Computed values

BaO<sub>4</sub>PuRb in I4mm by r²SCAN+U -> EFG tensor eigenvalue V<sub>zz</sub> for Rb -2.13 ×10²¹ V/m², EFG asymmetry (Rb) 0.00, magnitude of C<sub>Q</sub>(Rb) 6.86 MHz, maximum rubidium nuclear quadrupole resonance (NQR) frequency 3.43 MHz, EFG tensor eigenvalue V<sub>zz</sub> for Ba -7.97 ×10²¹ V/m², EFG asymmetry (Ba) 0.01
C6H9NO3 in Pca21 by r²SCAN+rVV10 -> m*<sub>DOS</sub> (electrons) 8.2 m₀, N<sub>c</sub> at room temperature 5.9e+20 cm^-3, gap to the next-higher conduction band 0.00 eV, hole mass 4.7 m₀, DOS effective mass m*<sub>DOS</sub> (holes) 3.9 m₀, N<sub>v</sub> at room temperature 1.9e+20 cm^-3
Ta3Mo2 in I4/mmm by DFT-r2SCAN -> color coordinate L* 80, CIELAB red-green coordinate a* 0.00, b* 3, C* 3
Br<sub>2</sub>Cs<sub>5</sub>P<sub>2</sub> in Cmce by r²SCAN+rVV10 shifted to the HSE06 gap -> calculated onset energy in excess of the band gap E<sub>g</sub> 1.73 eV, direct-transition absorption onset at α = 10 × 10⁴ cm⁻¹ 2.77 eV, α at 589 nm (direct transitions only) 0.00 per μm, ideal solar conversion efficiency of a 0.5 micron thick PV cell without phonon-assisted absorption 2.4 %
As<sub>4</sub>Sr<sub>3</sub>Zn<sub>2</sub> in C2/m by r²SCAN+rVV10 -> EFG tensor eigenvalue V<sub>zz</sub> for Zn 1.76 ×10²¹ V/m², EFG asymmetry (Zn) 0.64, magnitude of C<sub>Q</sub>(Zn) 5.20 MHz, maximum zinc nuclear quadrupole resonance (NQR) frequency 1.46 MHz
P2O3F4 in Pcca by r²SCAN+rVV10 -> a-axis electron effective mass 0.61 m₀, electron effective mass along c 0.62 m₀, m<sub>e</sub>* along b 0.65 m₀
C<sub>5</sub>H<sub>10</sub>N<sub>2</sub>S<sub>5</sub> in P-1 by r²SCAN+rVV10 -> Bader partial charge averaged over C sites 0.15 e, Bader partial charge averaged over H sites 0.15 e, Bader partial charge averaged over N sites -1.29 e, Bader partial charge averaged over S sites 0.06 e
hexagonal GaN(10-10) on top of KCuO<sub>2</sub>(110) by r²SCAN+rVV10 -> W<sub>sep</sub> 1.00 J/m^2, shortest nearest-neighbour distance across the interface 2.01 Å, dipole-induced potential shift at the interface 3.02 eV
NaSrAs in P-62m, holes by HSE06 + spin-orbit coupling -> 900 K Seebeck coefficient when doped to 1e+18 carriers per cubic centimeter 666 μV/K, 900 K Seebeck coefficient when doped to 1e+19 carriers per cubic centimeter 469 μV/K, 900 K Seebeck coefficient when doped to 1e+20 carriers per cubic centimeter 284 μV/K, 900 K Seebeck coefficient when doped to 1e+21 carriers per cubic centimeter 156 μV/K
Y2CoRu3P4 in C222 by r²SCAN+SOC -> average DOS within approximately ±0.2 eV of the Fermi level 0.460 states/eV per atom
SrMgAu2 in Pnma by DFT-r2SCAN -> magnitude of C<sub>Q</sub>(Mg) 3.79 MHz, maximum magnesium nuclear quadrupole resonance (NQR) frequency 1.08 MHz
Ga<sub>7</sub>La<sub>2</sub>Pd in P4mm by DFT-r2SCAN -> shear modulus μ 36.8 GPa, elastic modulus 96.1 GPa, lateral contraction ratio ν 0.31, mass density 7.19 g/cm3, bulk modulus under hydrostatic loading 82.0 GPa, universal elastic anisotropy (A<sub>U</sub>) 0.23